Calculated properties

We ran r²SCAN+rVV10 on ScGa$_{2}$CrSe$_{6}$ in P3m1, trigonal (remark: the magnetic order is undecided) and found that its net magnetic moment is 3.0 μB per formula unit.
When CeAl$_{2}$ in Fd$\bar{3}$m, cubic is calculated with HSEsol, the net magnetic moment is 1.30 μB per formula unit.
When LiBa$_{2}$AlO$_{4}$ in Cmc2$_{1}$, orthorhombic is calculated with r2SCAN meta-GGA, the net magnetic moment is 0.00 μB per formula unit.
When Cu$_{2}$CdGeTeSe$_{3}$ in Cm, monoclinic is calculated with r²SCAN+rVV10, the net magnetic moment is 0.00 μB per formula unit.
We ran r2SCAN meta-GGA on In2Cr2O7 in R-3m (remark: another spin order may be lower) and found that its net magnetic moment is 1.04 μB per formula unit.
We ran r2SCAN meta-GGA on Mn$_{2}$FeCoNi$_{8}$ in Fmmm, orthorhombic (remark: not the ground state) and found that its net magnetic moment is 17.19 μB per formula unit.
We ran HSE06 hybrid DFT on Ca2TiMnO6 in Fm-3m (remark: not the ground state) and found that its net magnetic moment is 3.0 μB per formula unit.
When Cs$_{3}$AuGe$_{4}$ in Pmmn, orthorhombic is calculated with r²SCAN+rVV10, the net magnetic moment is 0.00 μB per formula unit.
We ran HSE06 hybrid DFT on KCdI$_{3}$ in C2/c, monoclinic and found that its net magnetic moment is 0.00 μB per formula unit.
We ran r2SCAN meta-GGA on Co$_{2}$P in Pnma, orthorhombic and found that its net magnetic moment is 0.00 μB per formula unit.
We ran r2SCAN meta-GGA on Mn2Au3Si in Fd-3m and found that its net magnetic moment is 0.00 μB per formula unit.
When AgAuSe in P2$_{1}$/m, monoclinic is calculated with r2SCAN meta-GGA, the net magnetic moment is 0.00 μB per formula unit.
When Fe$_{3}$Co$_{4}$Al in Im$\bar{3}$m, cubic is calculated with r2SCAN meta-GGA, the net magnetic moment is 14.87 μB per formula unit.
When Y4PtAg3 in Im-3m is calculated with r2SCAN meta-GGA, the net magnetic moment is 0.00 μB per formula unit.
When FeBAs in Cmcm, orthorhombic is calculated with r2SCAN meta-GGA (remark: the magnetic order is undecided), the net magnetic moment is 0.00 μB per formula unit.
We ran r2SCAN meta-GGA on ThPo$_{2}$O$_{6}$ in Immm, orthorhombic and found that its net magnetic moment is 0.00 μB per formula unit.